DFT results

crystal, symmetry, functional, result
Na5Al3F14, P4/mnc, HSE06, conventional cell volume (Z = 2) 517.9 Å³
6H-ZnS, -, PET-OMat-S (machine-learned potential), unit cell volume 242.5 Å³; number of formula units Z 6
monoclinic FePt₂Ni, "C2/m, monoclinic", r²SCAN, cell volume V 108.3 Å³; number of formula units Z 2; volume per atom 13.54 Å³
BaLuO2Cl, Cmcm, HSE06, volume of the unit cell (20 atoms) 398.0 Å³
monoclinic SbCl₅, "P2₁/c, monoclinic", HSE06+D3, cell volume V (48 atoms) 1441 Å³; volume per atom 30.02 Å³
tetragonal FeCoMnNi, "P4mm, tetragonal", PBE, volume of the conventional unit cell (Z = 1) 47.50 Å³
hexagonal MgZn₂O₃, "P6₃mc, hexagonal", SevenNet-l3i5 (machine-learned potential), cell volume (Z = 2) 148.2 Å³
monoclinic Ga₂AlN₃, "Cm, monoclinic", PET-OMAD-S (machine-learned potential), cell volume (24 atoms) 265.9 Å³
cubic NaLi₇O₄, "P4̄3m, cubic", MACE-MPA-0 (machine-learned potential), unit cell volume 110.1 Å³; number of formula units Z 1; volume per atom 9.173 Å³
monoclinic ordered Rb₁.₅K₀.₅ZnSn, "Pm, monoclinic", PET-OMat-S (machine-learned potential), cell volume V (8 atoms) 319.2 Å³
hexagonal InC₆, "P6/mmm, hexagonal", PET-OMat-S (machine-learned potential), conventional cell volume 120.3 Å³; number of formula units Z 1
monoclinic ordered Cs₀.₅KRb₀.₅AuP, "Pm, monoclinic", r²SCAN, volume of the unit cell (8 atoms) 247.6 Å³; volume per atom 30.94 Å³
rhombohedral AlF₃, -, r²SCAN, "cell volume V (hexagonal axes, Z = 6) 258.1 Å³; volume per atom 10.76 Å³"
rhombohedral CaCdO₂, "R3̄m, rhombohedral", HSE06, "volume of the conventional unit cell (hexagonal axes, 12 atoms) 160.0 Å³"
tetragonal U₅O₄S₅, "I4/mmm, tetragonal", PBEsol, unit cell volume 472.1 Å³; number of formula units Z 2; volume per atom 16.86 Å³
tetragonal WPt₅, "P4/mmm, tetragonal", PBEsol, volume of the conventional unit cell 90.46 Å³; number of atoms in the cell 6; volume per atom 15.08 Å³
tetragonal GeC₂Si₅, "I4̄, tetragonal", LDA, unit cell volume 228.2 Å³; number of formula units Z 2; volume per atom 14.26 Å³
cubic PrRu₄P₁₂, "Im3̄, cubic", revPBE+D3, unit cell volume (Z = 2) 506.3 Å³; volume per atom 14.89 Å³
tetragonal Sr₂TiMoS₆, "I4/m, tetragonal", MACE-MPA-0 (machine-learned potential), unit cell volume 431.4 Å³; number of formula units Z 2
orthorhombic Mn₆Pt₅Cu, "Pmmm, orthorhombic", MACE-MPA-0 (machine-learned potential), unit cell volume 177.9 Å³; number of atoms in the cell 12
In3GaAsBi3, R3m, BLYP, unit cell volume (hexagonal axes) 922.7 Å³; number of formula units Z 3
rhombohedral GeBi₂Se₄, "R3̄m, rhombohedral", rVV10, "unit cell volume (hexagonal axes, Z = 3) 592.0 Å³"
Ba2Ag(PO4)2, C2/m, r²SCAN, cell volume V (26 atoms) 433.9 Å³
tetragonal RhGaO₄, "I4₁md, tetragonal", PBEsol, cell volume V 243.7 Å³; number of atoms in the cell 24
rhombohedral Li₂Zr(CN₂)₃, "R3̄c, rhombohedral", r²SCAN, "unit cell volume (hexagonal axes, Z = 6) 832.3 Å³"
α-GaPO₄, -, r²SCAN, unit cell volume 230.6 Å³; number of atoms in the cell 18; volume per atom 12.81 Å³
tetragonal Pb₅O₄, "P4/n, tetragonal", r2SCAN+rVV10, unit cell volume (18 atoms) 383.9 Å³; volume per atom 21.33 Å³
Cs4Zn4As3P, Imm2, HSE06, unit cell volume 735.3 Å³; number of atoms in the cell 24; volume per atom 30.64 Å³
tetragonal CdNi₂Al, "P4/mmm, tetragonal", r2SCAN+rVV10, conventional cell volume (4 atoms) 52.23 Å³; volume per atom 13.06 Å³
orthorhombic SrLuAgSe₃, "Cmcm, orthorhombic", r²SCAN, cell volume V 603.9 Å³; number of formula units Z 4
marcasite FeTe2, Pnnm, HSE06+D3, unit cell volume 120.5 Å³; number of atoms in the cell 6; volume per atom 20.08 Å³
monoclinic As₄S₃Se₃, "Cm, monoclinic", PBE+D3(BJ), volume of the conventional unit cell 434.4 Å³; number of formula units Z 2